First-principles data

triclinic BiI₂Br [No. 1] | HISS (remark: doubtful: it includes the strain energy of another functional's geometry) | energy of mixing from BiBr3 and BiI3 in the R-3 structure 2.782 meV/atom